PBEsol+DMFT predicts that Nb5Fe in Cmmm has a Sommerfeld coefficient γ of 14.964 mJ/(mol K²).
r²SCAN gives Sr3Pd2Cu in Pnma an E_above_hull of 18 meV per atom, an E_coh per atom of 3.35 eV per atom, a density of states at the Fermi level of 0.52 per eV per atom, a bare electronic specific heat coefficient γ of 7.38 mJ/(mol K²) and a mass per unit volume of 5.37 g/cc.
r2SCAN+rVV10 gives ordered Sr₀.₅Ca₀.₅Sb₂ in Pm, monoclinic an E_above_hull of 3 meV per atom, an E_coh per atom of 3.33 eV per atom, a density of states at the Fermi level of 0.13 per eV per atom, a bare electronic specific heat coefficient γ of 0.93 mJ/(mol K²), a mass per unit volume of 5.61 g/cc and a ΔH_f (incl. SOC) of -0.773 eV per atom.
r²SCAN predicts that La2Ni9Al in Cmmm has an E_above_hull of 4 meV per atom, an E_coh per atom of 4.77 eV per atom, a density of states at the Fermi level of 0.70 per eV per atom, a bare electronic specific heat coefficient γ of 19.7 mJ/(mol K²) and a mass per unit volume of 8.07 g/cc.
r2SCAN, harmonic, at constant volume predicts that Co₃Mn₁₀N₁₃ (cobalt manganese nitride) in C2/m, monoclinic has an isochoric heat capacity at 298 K from r2SCAN harmonic lattice dynamics of 525 J/(mol K).
r²SCAN gives the Mg-Ti-Ni-Sn compound MgTiNi₂Sn₂ in R3m, rhombohedral an E_above_hull of 64 meV per atom, an E_coh per atom of 4.07 eV per atom, a density of states at the Fermi level of 0.68 per eV per atom, a bare electronic specific heat coefficient γ of 9.66 mJ/(mol K²), a mass per unit volume of 6.58 g/cc and a ΔH_f (incl. SOC) of -0.363 eV per atom.
r2SCAN+rVV10 gives La₃PSe₂ in C2/m, monoclinic an E_above_hull of 0.0 meV per atom, an E_coh per atom of 5.79 eV per atom, a density of states at the Fermi level of 0.42 per eV per atom, a bare electronic specific heat coefficient γ of 5.94 mJ/(mol K²) and a mass per unit volume of 6.00 g/cc.
r²SCAN predicts that YPd₈P₂ (yttrium palladium phosphide) in C2/m, monoclinic has an E_above_hull of 36 meV per atom, an E_coh per atom of 4.64 eV per atom, a density of states at the Fermi level of 0.40 per eV per atom, a bare electronic specific heat coefficient γ of 10.3 mJ/(mol K²) and a mass per unit volume of 9.53 g/cc.
r²SCAN gives the La-Co-Ir-Au compound La₅CoIrAu₂ in Cmc2₁, orthorhombic an E_above_hull of 95 meV per atom, an E_coh per atom of 4.83 eV per atom, a density of states at the Fermi level of 0.78 per eV per atom, a bare electronic specific heat coefficient γ of 16.47 mJ/(mol K²), a mass per unit volume of 8.99 g/cc and a ΔH_f (incl. SOC) of -0.571 eV per atom.
r2SCAN, harmonic, at constant volume predicts that the Rh-Sn compound Rh₃Sn₂ in P3̄m1, trigonal has an isochoric heat capacity at 298 K from r2SCAN harmonic lattice dynamics of 118.5 J/(mol K).
PBEsol+DMFT gives the Co-Pd-Cu-Sn compound CoPd₅Cu₆Sn₄ in Fmmm, orthorhombic a Sommerfeld coefficient γ of 41.95 mJ/(mol K²).
r²SCAN gives the La-Co-Sn-Bi compound La₄CoSnBi in Cmcm, orthorhombic an E_above_hull of 14 meV per atom, an E_coh per atom of 4.43 eV per atom, a density of states at the Fermi level of 0.47 per eV per atom, a bare electronic specific heat coefficient γ of 7.84 mJ/(mol K²), a mass per unit volume of 6.98 g/cc and a ΔH_f (incl. SOC) of -0.704 eV per atom.
PBEsol+DMFT predicts that Ta2Pd in I4/mmm has a Sommerfeld coefficient γ of 7.746 mJ/(mol K²).
r2SCAN+rVV10 gives amorphous germanium-selenium-sulfur (38 at.% Ge, 54 at.% Se and 8 at.% S) (remark: a learned potential made the glass) a vibrational contribution to the entropy at 300 K of 4.63 k_B per atom and a zero-point energy of 29.6 meV per atom.
r²SCAN predicts that La4IrSn2 in C2/m has an E_above_hull of 38 meV per atom, an E_coh per atom of 5.04 eV per atom, a density of states at the Fermi level of 0.95 per eV per atom, a bare electronic specific heat coefficient γ of 15.75 mJ/(mol K²), a mass per unit volume of 7.46 g/cc and a ΔH_f (incl. SOC) of -0.840 eV per atom.
r²SCAN predicts that Ba2CePaN4 in P2/m has an E_above_hull of 3 meV per atom, an E_coh per atom of 5.61 eV per atom, a density of states at the Fermi level of 0.46 per eV per atom, a bare electronic specific heat coefficient γ of 8.72 mJ/(mol K²), a mass per unit volume of 7.90 g/cc and a ΔH_f (incl. SOC) of -1.431 eV per atom.
r²SCAN predicts that the Sr-Pt-In compound SrPt₂In₇ in I4/mmm, tetragonal has an E_above_hull of 102 meV per atom, an E_coh per atom of 3.45 eV per atom, a density of states at the Fermi level of 0.48 per eV per atom, a bare electronic specific heat coefficient γ of 11.3 mJ/(mol K²), a mass per unit volume of 8.65 g/cc and a ΔH_f (incl. SOC) of -0.446 eV per atom.
r²SCAN predicts that Ti₁₀Ge₃As₃ in P6̄2m, hexagonal has an E_above_hull of 14 meV per atom, an E_coh per atom of 5.06 eV per atom, a density of states at the Fermi level of 0.68 per eV per atom, a bare electronic specific heat coefficient γ of 25.4 mJ/(mol K²) and a mass per unit volume of 6.01 g/cc.
PET-MAD, harmonic, at constant volume, on a structure that the potential relaxed and DFT didn't gives Sr₃ZrSe₅ (strontium zirconium selenide) in C2/m, monoclinic a MLIP harmonic C_V(298 K) of 216.9 J/(mol K).
r2SCAN+rVV10 predicts that ReO₂F₃ (rhenium dioxide trifluoride) in P2₁/c, monoclinic has a phonon entropy at 50 K of 17.4 J/(mol K), a phonon entropy at 100 K of 45.0 J/(mol K), a phonon entropy at 200 K of 97.2 J/(mol K), a phonon entropy at 298 K of 138.0 J/(mol K), a phonon entropy at 600 K of 225.6 J/(mol K) and a phonon entropy at 1000 K of 297.6 J/(mol K).
r²SCAN predicts that the Sc-Zr-Ni compound ScZrNi₂ in Amm2, orthorhombic has an E_above_hull of 15 meV per atom, an E_coh per atom of 5.20 eV per atom, a density of states at the Fermi level of 0.62 per eV per atom, a bare electronic specific heat coefficient γ of 5.84 mJ/(mol K²) and a mass per unit volume of 6.42 g/cc.
r²SCAN predicts that TiNi9Sb2 in P4/mmm has an E_above_hull of 31 meV per atom, an E_coh per atom of 4.51 eV per atom, a density of states at the Fermi level of 0.70 per eV per atom, a bare electronic specific heat coefficient γ of 19.9 mJ/(mol K²), a mass per unit volume of 9.31 g/cc and a ΔH_f (incl. SOC) of -0.207 eV per atom.
r²SCAN predicts that Rh₃Se₂ (rhodium selenide) in C2/c, monoclinic has an E_above_hull of 110 meV per atom, an E_coh per atom of 4.51 eV per atom, a density of states at the Fermi level of 0.65 per eV per atom, a bare electronic specific heat coefficient γ of 7.70 mJ/(mol K²) and a mass per unit volume of 9.63 g/cc.
r²SCAN predicts that FeSn with Pt on 5 of 12 Fe sites (remark: it fails the test of stability) has a volume change vs. the unreacted elements of -3.85 %, an enthalpy of formation of -0.150 eV/atom and a reaction energy for formation from competing phases of 0.18 eV/atom.
PBEsol+DMFT predicts that ordered Zr₂.₅Ti₁.₅CoAg₃ in I4mm, tetragonal has a Sommerfeld coefficient γ of 28.880 mJ/(mol K²).
r²SCAN gives BaY2AgAu2In3 in Amm2 an E_above_hull of 91 meV per atom, an E_coh per atom of 3.67 eV per atom, a density of states at the Fermi level of 0.44 per eV per atom, a bare electronic specific heat coefficient γ of 9.27 mJ/(mol K²), a mass per unit volume of 8.60 g/cc and a ΔH_f (incl. SOC) of -0.659 eV per atom.
PBEsol+DMFT gives ZrMoS₂Te₂ in P3m1, trigonal a Sommerfeld coefficient γ of 5.928 mJ/(mol K²).
r²SCAN predicts that the La-Zn-Al compound La₂Zn₃Al in Fmmm, orthorhombic has an E_above_hull of 36 meV per atom, an E_coh per atom of 3.05 eV per atom, a density of states at the Fermi level of 0.74 per eV per atom, a bare electronic specific heat coefficient γ of 10.44 mJ/(mol K²) and a mass per unit volume of 5.86 g/cc.
PBEsol+DMFT predicts that NbWO₅ (niobium tungsten oxide) in C2/c, monoclinic has a Sommerfeld coefficient γ of 10.087 mJ/(mol K²).
r²SCAN predicts that AgIn2Ga2 in Ibam has an E_above_hull of 86 meV per atom, an E_coh per atom of 2.62 eV per atom, a density of states at the Fermi level of 0.34 per eV per atom, a bare electronic specific heat coefficient γ of 3.95 mJ/(mol K²) and a mass per unit volume of 7.17 g/cc.
PBEsol+DMFT predicts that V3HfSSe7 in Cm has a Sommerfeld coefficient γ of 57.55 mJ/(mol K²).
PBEsol+DMFT predicts that Mo2N in I41/amd (+3.6% shear strain between [110] and [001]) has a Sommerfeld coefficient γ of 6.441 mJ/(mol K²).